RuSi₂ (Fm3̄m) by PBEsol -> conventional cell volume (12 atoms) 178.6 Å³
GaSc₃YN₅ (P1) by SevenNet-l3i5 (machine-learned potential) -> conventional cell volume (Z = 1) 119.8 Å³, volume per atom 11.98 Å³